DFT results

CaMn2P2 [I4/mmm, no. 139] | DFT-r2SCAN | pressure coefficient of the band gap dE_g/dP -47.5 meV/GPa | computed band gap volume deformation potential 2.44 eV | fractional change in magnetic moment per fractional change in volume 0.52 | hydrostatic bulk modulus 51.3 GPa
Ca2MgIn6 [P-3m1, no. 164] | rev-vdW-DF2 (remark: doubtful: it includes the strain energy of another functional's geometry) | ΔE_f -0.3 eV/atom